First-principles data

r2SCAN meta-GGA gives HfZr2NiRh2In3 (No. 38) a ΔE_hull of 4 meV atom⁻¹, a cohesive energy of 5.16 eV atom⁻¹, a D(EF) of 0.41 per eV per atom, an unrenormalised electronic heat capacity coefficient of 8.73 mJ/(mol K²), a ρ_calc of 9.80 g/cm3 and a DFT+SOC formation energy of -0.665 eV atom⁻¹.

PBEsol+DMFT predicts that Pt3Ni3Zn2 (No. 47) has a Sommerfeld constant of 46.680 mJ/(mol K²).

r²SCAN+rVV10 predicts that K3Pa2NpSe6 (No. 12) has a ΔE_hull of 23 meV atom⁻¹, a cohesive energy of 4.77 eV atom⁻¹, a D(EF) of 0.36 per eV per atom, an unrenormalised electronic heat capacity coefficient of 10.3 mJ/(mol K²), a ρ_calc of 6.10 g/cm3 and a DFT+SOC formation energy of -1.617 eV atom⁻¹.

DFT (PBEsol) predicts that Na2Ba (P63/mmc) has a lowest zone-center optical phonon frequency (negative if imaginary) of 32.50 cm⁻¹, an αV/3 (300 K) of 37.14 ×10⁻⁶ K⁻¹, a Grüneisen γ(300 K) of 1.061, a heat capacity Cp at 300 K of 78.06 J/(mol K) and an entropy (298.15 K) of 152.28 J/(mol K).

r2SCAN meta-GGA predicts that Sc8P3Se4S (R-3m) has a ΔE_hull of 11 meV atom⁻¹, a cohesive energy of 5.35 eV atom⁻¹, a D(EF) of 0.39 per eV per atom, an unrenormalised electronic heat capacity coefficient of 14.7 mJ/(mol K²) and a ρ_calc of 4.27 g/cm3.

PET-OMAD-S (machine-learned potential) predicts that CdAlSbS (No. 160) has an entropy (298.15 K) of 139.64 J/(mol K).

r²SCAN+rVV10 gives Ba2Zn2Sb2O (P63/mmc) a vibrational entropy at 50 K of 37.8 J/(mol K), a vibrational entropy at 100 K of 106.4 J/(mol K), a vibrational entropy at 200 K of 205.1 J/(mol K), a vibrational entropy at 298 K of 269.5 J/(mol K), a vibrational entropy at 600 K of 387.8 J/(mol K) and a vibrational entropy at 1000 K of 476.0 J/(mol K).

r2SCAN meta-GGA predicts that Sc2Ni3Sn2 (R3m) has a ΔE_hull of 1 meV atom⁻¹, a cohesive energy of 4.68 eV atom⁻¹, a D(EF) of 0.60 per eV per atom, an unrenormalised electronic heat capacity coefficient of 9.87 mJ/(mol K²), a ρ_calc of 7.14 g/cm3 and a DFT+SOC formation energy of -0.605 eV atom⁻¹.

r2SCAN meta-GGA predicts that Zr3TaN (Pm-3m) has a lowest zone-center optical phonon frequency (negative if imaginary) of 125.8 cm⁻¹, an αV/3 (300 K) of 5.540 ×10⁻⁶ K⁻¹, a Grüneisen γ(300 K) of 1.315, a heat capacity Cp at 300 K of 112.80 J/(mol K) and an entropy (298.15 K) of 152.15 J/(mol K).

r2SCAN meta-GGA predicts that Sc4PtAg (No. 216) has a ΔE_hull of 0.0 meV atom⁻¹, a cohesive energy of 4.73 eV atom⁻¹, a D(EF) of 0.91 per eV per atom, an unrenormalised electronic heat capacity coefficient of 12.96 mJ/(mol K²), a ρ_calc of 6.37 g/cm3 and a DFT+SOC formation energy of -0.625 eV atom⁻¹.

r2SCAN meta-GGA gives Ti2Rh2Zn (No. 71) a ΔE_hull of 172 meV atom⁻¹, a cohesive energy of 4.91 eV atom⁻¹, a D(EF) of 0.73 per eV per atom, an unrenormalised electronic heat capacity coefficient of 8.65 mJ/(mol K²) and a ρ_calc of 7.90 g/cm3.

r2SCAN meta-GGA gives V2MoCr8 (No. 12) a ΔE_hull of 86 meV atom⁻¹, a cohesive energy of 3.84 eV atom⁻¹, a D(EF) of 0.49 per eV per atom, an unrenormalised electronic heat capacity coefficient of 12.6 mJ/(mol K²) and a ρ_calc of 7.02 g/cm3.

r2SCAN meta-GGA predicts that TiNb2Rh9 (P4/mmm) has a ΔE_hull of 0.0 meV atom⁻¹, a cohesive energy of 6.15 eV atom⁻¹, a D(EF) of 0.53 per eV per atom, an unrenormalised electronic heat capacity coefficient of 15.1 mJ/(mol K²) and a ρ_calc of 11.24 g/cm3.

r2SCAN meta-GGA gives K3Ta3O6(BO3)2 (P-62m) a CV at 50 K of 76 J/(mol K), a CV at 100 K of 184 J/(mol K), a CV at 200 K of 302 J/(mol K), a CV at 298 K of 364 J/(mol K), a CV at 600 K of 446 J/(mol K) and a CV at 1000 K of 476 J/(mol K).

r2SCAN meta-GGA gives V9Au2Al (No. 47) a ΔE_hull of 21 meV atom⁻¹, a cohesive energy of 4.53 eV atom⁻¹, a D(EF) of 0.99 per eV per atom, an unrenormalised electronic heat capacity coefficient of 27.8 mJ/(mol K²), a ρ_calc of 8.47 g/cm3 and a DFT+SOC formation energy of -0.178 eV atom⁻¹.

r²SCAN+rVV10 predicts that BaHfAs2 (No. 166) has a ΔE_hull of 0.0 meV atom⁻¹, a cohesive energy of 5.05 eV atom⁻¹, a D(EF) of 0.12 per eV per atom, an unrenormalised electronic heat capacity coefficient of 1.16 mJ/(mol K²), a ρ_calc of 7.36 g/cm3 and a DFT+SOC formation energy of -1.289 eV atom⁻¹.